Simulation summary

Na6P2SbSe7 [Cm, #8], near pair
functional: r2SCAN
pair interaction energy E_int (negative values indicate attraction): -1.126 eV

TaPt2S3Se3 [P3m1]
functional: r²SCAN+D3(BJ)
remark: without LO-TO splitting
highest phonon wavenumber at q = 0 (without LO–TO splitting): 339 cm⁻¹

α-PbO2 [Pbcn]
functional: r2SCAN
mean phonon frequency: 301 cm⁻¹
first-moment Debye temperature: 577 K
maximum phonon gap width Δω_max: 24 cm⁻¹
energy of zero-point lattice vibrations: 55.9 meV per atom
specific heat at constant volume at 298 K: 0.255 J/g·K

211 MAX phase Nb2AlC
functional: r2SCAN
Nb c-axis RMS displacement at 298 K: 0.053 Å
rms thermal displacement of Nb atoms normal to the c axis at 298 K: 0.053 Å
Al c-axis RMS displacement at 298 K: 0.061 Å
rms thermal displacement of Al atoms normal to the c axis at 298 K: 0.092 Å
C c-axis RMS displacement at 298 K: 0.065 Å
rms thermal displacement of C atoms normal to the c axis at 298 K: 0.060 Å

RuCu2Ag [F-43m]
functional: LDA
E_form: 0.55 eV/atom

Na4ScSbO6 [C2, #5]
functional: r2SCAN
electron m* at 10° relative to the a axis: 0.44 m_e
electron effective mass along the b axis: 0.45 m_e
me* at 10° from the ab-plane normal: 0.63 m_e

HfZrO4 [Pc], Al on Hf's site next to Sc on Hf's site, an ordered alloy
functional: HSE06
remark: the host may rearrange around Al_Hf–Sc_Hf(0)
metastable (0/1-) thermodynamic transition level above the valence band edge: 1.86 eV
metastable (0/1-) thermodynamic transition level below the conduction band edge: 3.72 eV

Co4NiVS8 [R3m, #160], neutral vanadium on the Co site (4-fold site), 28-atom cell, μi = μi(pure element)
functional: r2SCAN
remark: doubtful
defect formation energy: -0.70 eV

Cs2LiNiF6 [C2/m, #12]
functional: r²SCAN+U
spacing between the uppermost valence band and the next one of like spin: 0.97 eV
depth of the opposite-spin valence-band top below the VBM: 0.88 eV

Sc6CSe3S2 [C2/m, #12]
functional: r2SCAN
atomic volume: 18.2 Å³ per atom

NbV2Sn6 [C222, #21]
functional: r2SCAN
E_form: 0.07 eV/atom

SrSmCuS3 [Pnma, #62]
functional: HSE06
remark: 4f levels left out
calculated bandgap: 2.15 eV

L21 Co2MnSb, (210) facet
functional: r2SCAN
γ_surf: 1.82 J/m²

NaYbFeO3 [C2/m, #12]
functional: r²SCAN+U
saturation magnetisation μ_0M_s: 0.82 T
spin polarisation at the Fermi level: -100 %

a-La0.8Hf0.2O1.37N0.15/Si
functional: r²SCAN with hybrid band edges
remark: a learned potential made the glass; this method failed its lab check
conduction-band edge of La0.8Hf0.2O1.37N0.15 above that of Si: 1.389 eV
valence-band edge of Si above that of La0.8Hf0.2O1.37N0.15: 1.575 eV

AgTe2O5 [C2/c, #15]
functional: r²SCAN+D3(BJ)
remark: doubtful
E_form: -0.91 eV/atom